First-principles data

We ran r2SCAN on WMoNi2P4 (Pmmn) and found that its unit cell volume (16 atoms) is 214.4 Å³ and its volume per atom is 13.40 Å³. When Nb3Ru4Ir (I4/mmm) is calculated with optB88-vdW, the unit cell volume (16 atoms) is 248.7 Å³. We ran HSE12 on Fe2Ni (P-3m1) (remark: doubtful) and found that its unit cell volume (Z = 2) is 74.52 Å³. When ZrVHg (I4mm) is calculated with PET-OMat-S (machine-learned potential), the unit cell volume is 114.7 Å³, the number of atoms in the cell is 6 and the volume per atom is 19.12 Å³. When hcp Al is calculated with rSCAN, the unit cell volume is 32.23 Å³ and the number of atoms in the cell is 2. We ran PET-MAD-S 1.6 (machine-learned potential) on Sc3AlInN5 (Cm) and found that its unit cell volume (20 atoms) is 219.8 Å³. We ran PET-OMat-S (machine-learned potential) on LaGaO3 (Imma) and found that its unit cell volume is 244.1 Å³ and its number of formula units Z is 4. When BaCa3Ti2O7(O2) (Pmc21) is calculated with r2SCAN, the unit cell volume (30 atoms) is 387.9 Å³ and the volume per atom is 12.93 Å³. We ran r²SCANh on PtAs2 (Pa-3) and found that its unit cell volume is 214.6 Å³ and its number of atoms in the cell is 12. When BN (P-6m2) is calculated with rev-vdW-DF2, the unit cell volume (Z = 2) is 35.35 Å³ and the volume per atom is 8.838 Å³. When Ga2SbBN4 (P-6m2) is calculated with rev-vdW-DF2, the unit cell volume (Z = 1) is 118.2 Å³ and the volume per atom is 14.77 Å³. We ran r2SCAN on Li8Ta8OS15 (Cm) and found that its unit cell volume is 983.7 Å³ and its number of formula units Z is 2.